Simulation summary

DFT (r2SCAN) run on Zr2Hf5N7 in No. 12 finished: cell volume V (28 atoms) = 326.4 Å³